Computed values

CaScSb [P4/nmm, tetragonal]
functional: r²SCAN
remark: With all its spins parallel, the crystal lies 1.8 meV per spin above this order in r2SCAN+rVV10, which is far more than in the model. So its spins don't follow the model, and none of these values can be relied on
mean spins with what they induce (Sc): 0.63 μB

Zr2TiAl3 [P6_3/mmc, hexagonal]
functional: r²SCAN
mean spins with what they induce (Ti): 0.83 μB

SrLa3NiCoO8 [Pm]
functional: r2SCAN+U
mean spins with what they induce (Ni): 2 μB
mean spins with what they induce (Co): 2 μB

TlBa2Cr2F11 [I4/mmm, tetragonal]
functional: r2SCAN+U
mean spins with what they induce (Cr): 3 μB

SrCrIrO6 [P312, trigonal]
functional: r²SCAN
mean spins with what they induce (Cr): 1.59 μB
mean spins with what they induce (Ir): 2.3 μB

AgBi2F8 [C2/m, monoclinic]
functional: r²SCAN
mean spins with what they induce (Ag): 1 μB

CaAg(SO4)2 [P-1, triclinic]
functional: r²SCAN
mean spins with what they induce (Ag): 1 μB

SrNiF5 [P2_12_12_1, orthorhombic]
functional: r2SCAN+U
mean spins with what they induce (Ni): 1 μB

BaCoS2 [P2_1/m, monoclinic]
functional: r²SCAN
mean spins with what they induce (Co): 2.66 μB

MgMnB4 [Cmmm]
functional: r²SCAN
mean spins with what they induce (Mn): 1.64 μB

C6H4Cl2MnN2 [P21/c]
functional: r2SCAN+rVV10
mean spins with what they induce (Mn): 5 μB

CsCr(CO3)2 [R-3, rhombohedral]
functional: r2SCAN+U
mean spins with what they induce (Cr): 3 μB